First-principles data

NiScSe (Pnma, orthorhombic) by r²SCAN+rVV10 (remark: the magnetic order is undecided) -> net magnetic moment 0.20 μB/formula unit
ZrCoBC (P4/nmm, tetragonal) by r2SCAN meta-GGA (remark: the magnetic order is undecided) -> net magnetic moment 0.10 μB/formula unit
Sn2SbTe (R-3m, rhombohedral) by r2SCAN meta-GGA -> net magnetic moment 0.00 μB/formula unit
Rb3CrH6 (I4/mmm) by LDA+U (remark: another spin order may be lower) -> net magnetic moment 3.0 μB/formula unit
Ba2Cu2ThTe5 (C2/m, monoclinic) by r2SCAN meta-GGA -> net magnetic moment 0.00 μB/formula unit
GdRhC6 (P-62m) by r2SCAN meta-GGA (remark: the magnetic order is undecided) -> net magnetic moment 0.00 μB/formula unit
VWO5 (P4/n) by DFT (PBEsol) (remark: other calculations of this phase find no net moment) -> net magnetic moment 0.96 μB/formula unit
NiBe2 (I4/mmm, tetragonal) by r2SCAN meta-GGA (remark: the magnetic order is undecided) -> net magnetic moment 0.37 μB/formula unit
Rb4Au7Sn2 (R-3m) by r2SCAN meta-GGA -> net magnetic moment 0.00 μB/formula unit
Ra2CeNbO6 (C2/m, monoclinic) by r²SCAN+U -> net magnetic moment 1.0 μB/formula unit
Nb3Fe2Au (P4/mmm, tetragonal) by HSE06 hybrid DFT (remark: another spin order may be lower) -> net magnetic moment 4.69 μB/formula unit
Cu2FeGaS4 (P2_1, monoclinic) by r2SCAN meta-GGA -> net magnetic moment 0.00 μB/formula unit
BaLa2O4 (Cmc2_1, orthorhombic) by r²SCAN+rVV10 -> net magnetic moment 0.00 μB/formula unit
Rh3Co2 (Cmmm, orthorhombic) by DFT (PBEsol) (remark: another spin order may be lower) -> net magnetic moment 4.35 μB/formula unit
Sc4MgRu3 (Im-3m, cubic) by r2SCAN meta-GGA -> net magnetic moment 0.00 μB/formula unit
Cr3O4 (I41/amd) by r²SCAN+U -> net magnetic moment 0.00 μB/formula unit
InAl3S4 (P2/m, monoclinic) by r²SCAN+rVV10 -> net magnetic moment 0.00 μB/formula unit
cubic BaFeO3 by r2SCAN meta-GGA -> net magnetic moment 4.0 μB/formula unit
Pt2Mo-type MoNi2 (Immm) by r2SCAN meta-GGA -> net magnetic moment 0.00 μB/formula unit
Mo2Co3Pt3 (Pmmm, orthorhombic) by r2SCAN meta-GGA (remark: another spin order may be lower) -> net magnetic moment 4.87 μB/formula unit
AgPt3O6 (Cmmm, orthorhombic) by r2SCAN meta-GGA (remark: the magnetic order is undecided) -> net magnetic moment 0.73 μB/formula unit
Ni2GaSi3 (P4_2/mcm, tetragonal) by r2SCAN meta-GGA -> net magnetic moment 0.00 μB/formula unit
FeScF6 (R-3) by LDA+U (remark: other calculations of this phase find no net moment) -> net magnetic moment 5.00 μB/formula unit
CaNi3B2 (P6/mmm) by DFT (PBEsol) -> net magnetic moment 0.00 μB/formula unit